Simulation summary

r2SCAN+SOC gives orthorhombic CoFr2O3 (Cmcm) an orbital moments (spins along a, Co) of 0.044 μB.
r2SCAN+SOC predicts that orthorhombic Pd6NiV2 (Fmmm) has an orbital moments (spins along b, V) of 0.013 μB, an orbital moments (spins along b, Ni) of 0.036 μB and an orbital moments (spins along c, Ni) of 0.037 μB.
r2SCAN+SOC gives SrFeRhO6 (P312) an orbital moments (spins along c, O) of 0.003 μB, an orbital moments (spins along [110], Rh) of 0.072 μB and an orbital moments (spins along [110], O) of 0.004 μB.
r2SCAN+SOC predicts that tetragonal Pd6FeNb (P4/mmm) has an orbital moments (spins along b, Nb) of -0.003 μB and an orbital moments (spins along c, Nb) of 0.000 μB.
r2SCAN+SOC gives cubic Ni2MnMg3 (Fd-3m) an orbital moments (spins along a, Mn) of 0.010 μB and an orbital moments (spins along a, Ni) of 0.024 μB.
r2SCAN+SOC predicts that tetragonal FeMnV2 (P4/mmm) has an orbital moments (spins along c, V) of -0.026 μB and an orbital moments (spins along a, V) of -0.026 μB.
r2SCAN+SOC predicts that L10-ordered AuFe has an orbital moments (spins along c, Au) of 0.027 μB.
r2SCAN+SOC predicts that cubic IrRuMnSi (F-43m) has an orbital moments (spins along [1 −1 1], Ru) of -0.016 μB and an orbital moments (spins along [110], Ru) of -0.013 μB.
r2SCAN+SOC gives half-Heusler SnIrTi an orbital moments (spins along a, Ti) of -0.059 μB.
r2SCAN+SOC predicts that monoclinic Cr2AgS4 (C2/m) has an orbital moments (spins along b, Ag) of 0.015 μB.
r2SCAN+SOC gives rhombohedral RuSr3NaO6 (R-3c) an orbital moments (spins along c, O) of 0.003 μB and an orbital moments (spins along a, O) of 0.003 μB.
r2SCAN+SOC gives Fr3VCl6·4H2O (Immm) an orbital moments (spins along a, V) of -0.032 μB and an orbital moments (spins along c, V) of -0.032 μB.